Simulation summary

crystal & space group & theory & permittivity at 633 nm (ε1) & permittivity at 633 nm (ε2) \\
\hline
Y2InSn & P21/m, No. 11 & DFT-r2SCAN & 6.5 & 14 \\